Crystal	Space group	Functional	Result
La12Pb3Al	No. 123	PET-MAD-S 1.6 (machine-learned potential)	unit cell volume (16 atoms) 526.3 Å³
Sc3Te4	C2/m	PET-MAD-S 1.6 (machine-learned potential)	unit cell volume (Z = 2) 406.9 Å³
LiTaO3	R-3c	HSE06 hybrid DFT	unit cell volume (hexagonal axes, Z = 6) 317.2 Å³
LaHfAu2Ga2	No. 187	r2SCAN meta-GGA	unit cell volume 125.2 Å³; number of formula units Z 1